Simulation summary

1. monoclinic SrCo₂O₄ (No. 11): r2SCAN+U band-gap shift per unit pressure 6.7 meV/GPa, computed bandgap volume deformation potential α_V -1.12 eV, computed volume deformation potential of the minimum direct band gap -1.12 eV, bulk modulus (K) 168 GPa
2. monoclinic Y₃NiCu₃ (No. 12): r²SCAN imaginary dielectric function ε_2 (interband only) at 3 eV 8.6, imaginary dielectric function ε_2 (interband only) at 5 eV 5.5